DFT results

r2SCAN meta-GGA gives Sr$_{2}$RuRh$_{3}$Si$_{4}$ [P$\bar{4}$m2] an ε$_{2}$ at 0.5 eV excluding the intraband (Drude) term of 30, an ε$_{2}$ at 0.75 eV excluding the intraband (Drude) term of 25, an ε$_{2}$ at 1 eV excluding the intraband (Drude) term of 20, an ε$_{2}$ at 1.25 eV excluding the intraband (Drude) term of 16, an ε$_{2}$ at 1.5 eV excluding the intraband (Drude) term of 17 and an ε$_{2}$ at 2 eV excluding the intraband (Drude) term of 14.

r2SCAN meta-GGA gives La$_{2}$Ir$_{2}$Si$_{2}$C [C2/m] an ε$_{2}$ at 0.5 eV excluding the intraband (Drude) term of 21, an ε$_{2}$ at 0.75 eV excluding the intraband (Drude) term of 17, an ε$_{2}$ at 1 eV excluding the intraband (Drude) term of 26, an ε$_{2}$ at 1.25 eV excluding the intraband (Drude) term of 22, an ε$_{2}$ at 1.5 eV excluding the intraband (Drude) term of 18 and an ε$_{2}$ at 2 eV excluding the intraband (Drude) term of 16.

r2SCAN meta-GGA predicts that La$_{2}$ZnRhO$_{6}$ [R$\bar{3}$] has an ε$_{2}$ at 0.5 eV excluding the intraband (Drude) term of 9.2, an ε$_{2}$ at 0.75 eV excluding the intraband (Drude) term of 0.97, an ε$_{2}$ at 1 eV excluding the intraband (Drude) term of 0.04, an ε$_{2}$ at 1.25 eV excluding the intraband (Drude) term of 0.42, an ε$_{2}$ at 1.5 eV excluding the intraband (Drude) term of 1.2 and an ε$_{2}$ at 2 eV excluding the intraband (Drude) term of 1.3.

r2SCAN meta-GGA gives ordered SrGa$_{1.5}$Al$_{2.5}$ [Ibam] an ε$_{2}$ at 3 eV excluding the intraband (Drude) term of 21 and an ε$_{2}$ at 5 eV excluding the intraband (Drude) term of 4.3.

r2SCAN meta-GGA gives Sc8Ru2In [Imm2] an ε$_{2}$ at 0.5 eV excluding the intraband (Drude) term of 45, an ε$_{2}$ at 0.75 eV excluding the intraband (Drude) term of 34, an ε$_{2}$ at 1 eV excluding the intraband (Drude) term of 26, an ε$_{2}$ at 1.25 eV excluding the intraband (Drude) term of 23, an ε$_{2}$ at 1.5 eV excluding the intraband (Drude) term of 23 and an ε$_{2}$ at 2 eV excluding the intraband (Drude) term of 22.

r2SCAN+rVV10 gives Sn$_{3}$IrS$_{8}$ [R$\bar{3}$m] an ε$_{2}$ at 3 eV excluding the intraband (Drude) term of 5.6 and an ε$_{2}$ at 5 eV excluding the intraband (Drude) term of 10.

r2SCAN meta-GGA predicts that Y2Cu7Ga3 [P2/m] has an ε$_{2}$ at 0.5 eV excluding the intraband (Drude) term of 100, an ε$_{2}$ at 0.75 eV excluding the intraband (Drude) term of 58, an ε$_{2}$ at 1 eV excluding the intraband (Drude) term of 24, an ε$_{2}$ at 1.25 eV excluding the intraband (Drude) term of 17, an ε$_{2}$ at 1.5 eV excluding the intraband (Drude) term of 14 and an ε$_{2}$ at 2 eV excluding the intraband (Drude) term of 7.9.

r2SCAN meta-GGA gives Co$_{2}$MoSi [P4/mmm] an ε$_{2}$ at 0.5 eV excluding the intraband (Drude) term of 33, an ε$_{2}$ at 0.75 eV excluding the intraband (Drude) term of 20, an ε$_{2}$ at 1 eV excluding the intraband (Drude) term of 20, an ε$_{2}$ at 1.25 eV excluding the intraband (Drude) term of 22, an ε$_{2}$ at 1.5 eV excluding the intraband (Drude) term of 24 and an ε$_{2}$ at 2 eV excluding the intraband (Drude) term of 25.

r2SCAN meta-GGA gives La2CuAl [P21/m] an ε$_{2}$ at 3 eV excluding the intraband (Drude) term of 9.6 and an ε$_{2}$ at 5 eV excluding the intraband (Drude) term of 4.9.

r2SCAN meta-GGA predicts that Hf$_{3}$Ir$_{2}$Ga$_{3}$ [P$\bar{6}$2m] has an ε$_{2}$ at 0.5 eV excluding the intraband (Drude) term of 59, an ε$_{2}$ at 0.75 eV excluding the intraband (Drude) term of 58, an ε$_{2}$ at 1 eV excluding the intraband (Drude) term of 58, an ε$_{2}$ at 1.25 eV excluding the intraband (Drude) term of 49, an ε$_{2}$ at 1.5 eV excluding the intraband (Drude) term of 36 and an ε$_{2}$ at 2 eV excluding the intraband (Drude) term of 22.

r2SCAN meta-GGA gives CaNiAs$_{2}$ [I$\bar{4}$m2] an ε$_{2}$ at 0.5 eV excluding the intraband (Drude) term of 38, an ε$_{2}$ at 0.75 eV excluding the intraband (Drude) term of 20, an ε$_{2}$ at 1 eV excluding the intraband (Drude) term of 11, an ε$_{2}$ at 1.25 eV excluding the intraband (Drude) term of 10, an ε$_{2}$ at 1.5 eV excluding the intraband (Drude) term of 9.3 and an ε$_{2}$ at 2 eV excluding the intraband (Drude) term of 12.

r2SCAN meta-GGA predicts that Sc$_{6}$SnS$_{4}$ [Cmcm] has an ε$_{2}$ at 0.5 eV excluding the intraband (Drude) term of 82, an ε$_{2}$ at 0.75 eV excluding the intraband (Drude) term of 44, an ε$_{2}$ at 1 eV excluding the intraband (Drude) term of 30, an ε$_{2}$ at 1.25 eV excluding the intraband (Drude) term of 25, an ε$_{2}$ at 1.5 eV excluding the intraband (Drude) term of 19 and an ε$_{2}$ at 2 eV excluding the intraband (Drude) term of 6.9.

r2SCAN meta-GGA predicts that LaAgIn$_{2}$ [Cmcm] has an ε$_{2}$ at 3 eV excluding the intraband (Drude) term of 14 and an ε$_{2}$ at 5 eV excluding the intraband (Drude) term of 5.3.

r2SCAN+rVV10 predicts that FrZnSbTe$_{3}$ [Cmcm] has an ε$_{2}$ at 0.5 eV excluding the intraband (Drude) term of 17, an ε$_{2}$ at 0.75 eV excluding the intraband (Drude) term of 10, an ε$_{2}$ at 1 eV excluding the intraband (Drude) term of 6.6, an ε$_{2}$ at 1.25 eV excluding the intraband (Drude) term of 2.0, an ε$_{2}$ at 1.5 eV excluding the intraband (Drude) term of 8.0 and an ε$_{2}$ at 2 eV excluding the intraband (Drude) term of 4.5.

r2SCAN meta-GGA gives Ta$_{8}$NbW$_{2}$ [C2/m] an ε$_{2}$ at 3 eV excluding the intraband (Drude) term of 17 and an ε$_{2}$ at 5 eV excluding the intraband (Drude) term of 17.

r2SCAN meta-GGA predicts that Cu$_{2}$AgZn$_{2}$Al$_{2}$ [C2/m] has an ε$_{2}$ at 0.5 eV excluding the intraband (Drude) term of 54, an ε$_{2}$ at 0.75 eV excluding the intraband (Drude) term of 48, an ε$_{2}$ at 1 eV excluding the intraband (Drude) term of 45, an ε$_{2}$ at 1.25 eV excluding the intraband (Drude) term of 38, an ε$_{2}$ at 1.5 eV excluding the intraband (Drude) term of 31 and an ε$_{2}$ at 2 eV excluding the intraband (Drude) term of 19.

r2SCAN meta-GGA gives LaZrCu$_{2}$ [P4/mmm] an ε$_{2}$ at 0.5 eV excluding the intraband (Drude) term of 44, an ε$_{2}$ at 0.75 eV excluding the intraband (Drude) term of 40, an ε$_{2}$ at 1 eV excluding the intraband (Drude) term of 27, an ε$_{2}$ at 1.25 eV excluding the intraband (Drude) term of 20, an ε$_{2}$ at 1.5 eV excluding the intraband (Drude) term of 17 and an ε$_{2}$ at 2 eV excluding the intraband (Drude) term of 15.

r2SCAN meta-GGA gives Ti$_{3}$WIr$_{2}$ [Cmmm] an ε$_{2}$ at 0.5 eV excluding the intraband (Drude) term of 50, an ε$_{2}$ at 0.75 eV excluding the intraband (Drude) term of 37, an ε$_{2}$ at 1 eV excluding the intraband (Drude) term of 41, an ε$_{2}$ at 1.25 eV excluding the intraband (Drude) term of 41, an ε$_{2}$ at 1.5 eV excluding the intraband (Drude) term of 42 and an ε$_{2}$ at 2 eV excluding the intraband (Drude) term of 41.

r2SCAN+rVV10 predicts that Sr$_{2}$AuBi$_{2}$ [C2/m] has an ε$_{2}$ at 3 eV excluding the intraband (Drude) term of 14 and an ε$_{2}$ at 5 eV excluding the intraband (Drude) term of 6.5.

r2SCAN meta-GGA predicts that SrRhAl$_{9}$ [P6$_{3}$/mmc] has an ε$_{2}$ at 3 eV excluding the intraband (Drude) term of 18 and an ε$_{2}$ at 5 eV excluding the intraband (Drude) term of 5.0.

r2SCAN meta-GGA predicts that Ba$_{3}$Al$_{2}$Sn$_{4}$ [C2/m] has an ε$_{2}$ at 3 eV excluding the intraband (Drude) term of 19 and an ε$_{2}$ at 5 eV excluding the intraband (Drude) term of 5.9.

r2SCAN+rVV10 gives La$_{4}$ZnTe$_{3}$ [Cmmm] an ε$_{2}$ at 0.5 eV excluding the intraband (Drude) term of 44, an ε$_{2}$ at 0.75 eV excluding the intraband (Drude) term of 32, an ε$_{2}$ at 1 eV excluding the intraband (Drude) term of 25, an ε$_{2}$ at 1.25 eV excluding the intraband (Drude) term of 17, an ε$_{2}$ at 1.5 eV excluding the intraband (Drude) term of 10 and an ε$_{2}$ at 2 eV excluding the intraband (Drude) term of 4.9.

r2SCAN meta-GGA predicts that Sc$_{6}$BiP$_{2}$Se$_{3}$ [C2/m] has an ε$_{2}$ at 0.5 eV excluding the intraband (Drude) term of 16, an ε$_{2}$ at 0.75 eV excluding the intraband (Drude) term of 33, an ε$_{2}$ at 1 eV excluding the intraband (Drude) term of 12, an ε$_{2}$ at 1.25 eV excluding the intraband (Drude) term of 7.7, an ε$_{2}$ at 1.5 eV excluding the intraband (Drude) term of 8.3 and an ε$_{2}$ at 2 eV excluding the intraband (Drude) term of 7.5.

r2SCAN meta-GGA predicts that In$_{3}$Ga$_{4}$Sn$_{2}$ [P$\bar{1}$] has an ε$_{2}$ at 0.5 eV excluding the intraband (Drude) term of 191, an ε$_{2}$ at 0.75 eV excluding the intraband (Drude) term of 117, an ε$_{2}$ at 1 eV excluding the intraband (Drude) term of 86, an ε$_{2}$ at 1.25 eV excluding the intraband (Drude) term of 62, an ε$_{2}$ at 1.5 eV excluding the intraband (Drude) term of 45 and an ε$_{2}$ at 2 eV excluding the intraband (Drude) term of 26.

r2SCAN meta-GGA gives Ta$_{3}$Mo$_{3}$N$_{4}$ [P4mm] an ε$_{2}$ at 3 eV excluding the intraband (Drude) term of 14 and an ε$_{2}$ at 5 eV excluding the intraband (Drude) term of 13.

r2SCAN meta-GGA gives Ba$_{2}$MgAl$_{7}$ [P$\bar{4}$m2] an ε$_{2}$ at 3 eV excluding the intraband (Drude) term of 17 and an ε$_{2}$ at 5 eV excluding the intraband (Drude) term of 3.9.

r2SCAN meta-GGA predicts that Ti$_{6}$PdSe$_{2}$ [P$\bar{6}$2m] has an ε$_{2}$ at 3 eV excluding the intraband (Drude) term of 17 and an ε$_{2}$ at 5 eV excluding the intraband (Drude) term of 6.7.

r2SCAN meta-GGA gives Y2Pd4Zn3 [Cmce] an ε$_{2}$ at 0.5 eV excluding the intraband (Drude) term of 98, an ε$_{2}$ at 0.75 eV excluding the intraband (Drude) term of 72, an ε$_{2}$ at 1 eV excluding the intraband (Drude) term of 42, an ε$_{2}$ at 1.25 eV excluding the intraband (Drude) term of 30, an ε$_{2}$ at 1.5 eV excluding the intraband (Drude) term of 22 and an ε$_{2}$ at 2 eV excluding the intraband (Drude) term of 16.

r2SCAN meta-GGA predicts that V$_{3}$Ru [Immm] has an ε$_{2}$ at 0.5 eV excluding the intraband (Drude) term of 66, an ε$_{2}$ at 0.75 eV excluding the intraband (Drude) term of 51, an ε$_{2}$ at 1 eV excluding the intraband (Drude) term of 45, an ε$_{2}$ at 1.25 eV excluding the intraband (Drude) term of 40, an ε$_{2}$ at 1.5 eV excluding the intraband (Drude) term of 39 and an ε$_{2}$ at 2 eV excluding the intraband (Drude) term of 34.

r2SCAN meta-GGA gives YIr$_{2}$Al$_{5}$ [Immm] an ε$_{2}$ at 0.5 eV excluding the intraband (Drude) term of 46, an ε$_{2}$ at 0.75 eV excluding the intraband (Drude) term of 34, an ε$_{2}$ at 1 eV excluding the intraband (Drude) term of 33, an ε$_{2}$ at 1.25 eV excluding the intraband (Drude) term of 37, an ε$_{2}$ at 1.5 eV excluding the intraband (Drude) term of 25 and an ε$_{2}$ at 2 eV excluding the intraband (Drude) term of 20.

r2SCAN meta-GGA gives Y$_{2}$Cu$_{3}$Zn$_{4}$ [Fmmm] an ε$_{2}$ at 3 eV excluding the intraband (Drude) term of 7.8 and an ε$_{2}$ at 5 eV excluding the intraband (Drude) term of 6.4.

r2SCAN+rVV10 gives SrAgCl$_{4}$ [Pmmn] an ε$_{2}$ at 3 eV excluding the intraband (Drude) term of 0.43 and an ε$_{2}$ at 5 eV excluding the intraband (Drude) term of 0.17.